Computed values

We ran r²SCAN on a dilute S solute in purple plague (AuAl2) [Fm-3m] (remark: it replaces Au) and found that its enthalpy of dissolution per solute atom at saturation is 1.84 eV and its solute-induced volume change is 0.0 Å³ per solute atom. We ran r²SCAN on YFe₂GeP [I4mm, tetragonal] (uniaxial strain ε = +2.4% along [110]) and found that its mean ε_trans is -0.583 %. When BaAgCoF6 [P1] is calculated with r²SCAN+U shifted to the HSE06 gap, the real part of the refractive index at 589 nm with the electric field 26° off the a axis is 1.65, the n at 589 nm along the indicatrix axis 48° from the crystallographic c axis is 1.68 and the refractive index at 589 nm in a direction 32° from the b axis is 1.73. When C₁₀H₆Br₂O₂S₃ [P1̄, triclinic] is calculated with r²SCAN+SOC, the electronic band gap at the r2SCAN+SOC level is 2.82 eV. When the (101̄0) Sr₃Mg₂Cu₂Sb₄ surface [P3̄m1, trigonal] (half a layer of Sr termination above MgCuSb₂, from the bulk band edges) is calculated with HSE, the surface ionization energy is 2.38 eV. We ran r²SCAN on CaY [R3̄m, rhombohedral] and found that its calculated VBM–CBM gap is 0.00 eV. We ran r²SCAN on LaSc₃Se₆ [P2₁/m, monoclinic] and found that its volumetric mass density is 5.12 g cm⁻³, its formation energy with respect to competing phases is 36 meV/atom and its cohesive energy is 5.16 eV atom⁻¹. We ran r²SCAN+rVV10 on Rb₃NdAc₂S₆ [C2/m, monoclinic] and found that its me* along b is 0.55 m₀, its electron effective mass perpendicular to the bc plane is 0.58 m₀ and its conduction-band effective mass along c is 0.67 m₀. When CaBi₂HfO₆ [R3, rhombohedral] is calculated with r²SCAN, the average electron effective mass is 0.87 m₀. When ScNbN2 [R3m] is calculated with r²SCAN (remark: doubtful: the gap is so narrow that the bands may be inverted), the mh* (harmonic average over directions) is 0.075 m₀. When LaCuMgSe3 [P21/m] is calculated with HSE06+SOC, the intrinsic thermopower at 900 K is -371 μV/K. When IrZn₁₃ [C2/m, monoclinic] is calculated with r²SCAN, the formation energy is -0.12 eV atom⁻¹.